Calculated properties

AM05 predicts that BeZnTe<sub>2</sub> (Pm) (Pm configuration, 58% heteroatomic pairs) (remark: doubtful: it includes the strain energy of another functional's geometry) has an energy relative to the Pna21 order of 9.450 meV/atom.